We ran DFT-r2SCAN on the (110) surface of Fe3Ni24Si5 (Pm-3m) and found that its surface energy σ is 2.52 J/m^2.
We ran r2SCAN+rVV10 shifted to the HSE06 gap on Ba4GeAs4 (P-43n) and found that its refractive index extrapolated to infinite wavelength is 2.96, its ε_∞ is 8.74, its optical constant n at 589 nm is 3.63, its absorption threshold for vertical transitions at α = 1 μm⁻¹ is 1.51 eV, its calculated offset of the absorption onset above the band gap is 0.04 eV and its absorption threshold for vertical transitions at α = 10 μm⁻¹ is 1.84 eV.
When CuAt2O6 (P2_1) is calculated with r2SCAN+U, the NN Cu–O separation is 1.94 angstrom and the NN At–O separation is 1.95 angstrom.
We ran DFT-r2SCAN on NbZnAl intermetallic (Imma) and found that its mean ε2 over 800–2500 nm (interband only, no Drude term) is 34.
When the cesium iridium oxide Cs3Ir2O6 (R-3) is calculated with DFT-r2SCAN, the conduction-band density-of-states effective mass is 13 m0, the electron effective density of states (Nc) at room temperature is 1.2e+21 cm^-3, the energy offset of the next same-spin conduction band is 0.00 eV, the separation between the spin-up and spin-down conduction band minima is 0.01 eV, the hole eff. mass is 1.8 m0 and the m_dh* is 9.8 m0.
When Cu on Ga's site next to a vacancy of As in zinc-blende GaAs (F-43m) is calculated with DFT-r2SCAN (remark: v_As can rearrange into a lower defect), the pair binding energy (Cu_Ga^0 + V_As^+ -> (Cu_Ga-V_As)^+, positive means attraction) is 1.13 eV and the pair binding energy (Cu_Ga^2- + V_As^+ -> (Cu_Ga-V_As)^-, positive means attraction) is 1.15 eV.
We ran r2SCAN+rVV10 shifted to the HSE06 gap on the lanthanum bismuth sulfide LaBiS3 (P2_1/c) and found that its index of refraction at 589 nm for light polarized 20° from the c-axis is 3.09, its index of refraction at 589 nm along a principal axis tilted 26° from a is 3.39 and its refractive index n_b at 589 nm is 3.39.
When NbPt2Be (P4/mmm) is calculated with DFT-r2SCAN, the asymmetry parameter η of the Nb EFG tensor is 0.00 and the Be-site V_zz is -0.01 ×10²¹ V/m².
When Ge5SiN8 (F-43m) ((111)-plane biaxial strain: +0.75%) is calculated with DFT-PBEsol, the mean atomic volume is 9.8 Å³/atom.
We ran PET-MAD-S 1.6 (machine-learned potential) on the lead tin telluride Pb4SnTe5 (C2/m) and found that its E_form is -0.48 eV atom⁻¹.
We ran DFT-r2SCAN on Rh2VIn intermetallic (I4/mmm) and found that its In-site V_zz is 0.32 ×10²¹ V/m², its asymmetry parameter η of the In EFG tensor is 0.80, its magnitude of the In quadrupole coupling constant is 6.06 MHz and its highest In NQR frequency is 0.956 MHz.
We ran DFT-r2SCAN on Ru2PdNiSiGe3 (P1) (P1 atomic arrangement with 17% mixed pairs) and found that its mean atomic volume is 14.4 Å³/atom.